DFT results

formula & space group & method & result \\
\hline
B$_4$CoMn$_3$ & Pm & r²SCAN & cell volume 65.36 Å³; number of formula units Z 1 \\
AgAu$_3$Bi$_2$ & I4/mmm & r²SCAN+SOC & cell volume 287.7 Å³; number of formula units Z 2 \\
Cu2TiO4 & C2/m & r²SCAN & cell volume (14 atoms) 151.8 Å³; volume per atom 10.84 Å³ \\
B$_2$NiW & Pm & MS0 & cell volume (4 atoms) 36.76 Å³; volume per atom 9.191 Å³ \\
AgGaNi$_2$ & I4/mmm & HSE06 & cell volume (8 atoms) 103.4 Å³; volume per atom 12.92 Å³ \\
B$_3$NP$_2$ & Cmc2$_1$ & PBEsol & cell volume (Z = 4) 229.9 Å³ \\
CsSr$_4$ & R-3m & PBEsol & cell volume (hexagonal axes, 15 atoms) 863.2 Å³; volume per atom 57.55 Å³ \\
CuBC$_4$N$_4$ (copper(I) tetracyanoborate) & P-43m & PBEsol & cell volume (Z = 1) 155.1 Å³ \\
Cs2Th3Te6 & C2/m & PBEsol & cell volume (22 atoms) 916.5 Å³ \\
As$_{10}$S$_{30}$Sc$_{31}$ & P-1 & r²SCAN+rVV10 & cell volume 1468 Å³; number of formula units Z 1 \\
Heusler InMnNi$_2$ & - & PBE & cell volume (16 atoms) 222.8 Å³ \\
Sn3GeO8 & Cmmm & PBEsol & cell volume 275.6 Å³; number of formula units Z 2; volume per atom 11.49 Å³ \\